DFT results

According to r²SCAN, SrAg2GaSn (Imm2) has an avg. Bader charge (Sr) of 1.41 e, an avg. Bader charge (Ag) of -0.48 e, an avg. Bader charge (Ga) of -0.27 e and an avg. Bader charge (Sn) of -0.18 e.